Within PET-OMat-S (machine-learned potential), Ir5Co (space group P4/mmm) is found to have a unit cell volume of 83.56 Å³ and a number of atoms in the cell of 6. Within BEEF-vdW, Sn$_2$AgTi$_6$ (space group P$\bar{6}$2m) is found to have a unit cell volume (9 atoms) of 168.0 Å³. Within r2SCAN+rVV10, SnSrBa$_2$N (space group R$\bar{3}$m) is found to have a unit cell volume (hexagonal axes, Z = 9) of 1423 Å³. Ga$_3$ZnPd$_2$Ir$_4$Fe$_2$Ti$_4$ (space group Fmm2) was studied in r2SCAN, where its unit cell volume equals 892.2 Å³ and its number of atoms in the cell equals 64. Within r2SCAN+rVV10, SnThAc$_2$Se$_3$ (space group Cc) is found to have a unit cell volume (28 atoms) of 824.0 Å³. GeC$_2$N$_4$ (space group Pn$\bar{3}$m) was studied in MACE-MPA-0 (machine-learned potential), where its unit cell volume (14 atoms) equals 338.6 Å³ and its volume per atom equals 24.19 Å³. In3Ga2P4Sb (space group R3m) was studied in optB88-vdW, where its unit cell volume (hexagonal axes) equals 776.4 Å³, its number of formula units Z equals 3 and its volume per atom equals 25.88 Å³. Within Stillinger-Weber (force field), CdHg2Te3 (space group Cmc21) is found to have a unit cell volume (Z = 4) of 811.0 Å³. Within r2SCAN+D3(BJ)-ATM, GaInAg$_2$Se$_4$ (space group I$\bar{4}$2m) is found to have a unit cell volume of 416.8 Å³, a number of formula units Z of 2 and a volume per atom of 26.05 Å³. SnF$_4$ (space group I4/mmm) was studied in PBE, where its unit cell volume equals 153.4 Å³ and its number of formula units Z equals 2. Within r2SCAN, Be$_{19}$SiS$_{19}$ (space group P3) is found to have a unit cell volume (Z = 2) of 1146 Å³. Within r2SCAN, CsRb2InBr3Cl (space group Pm) is found to have a unit cell volume (Z = 1) of 327.7 Å³.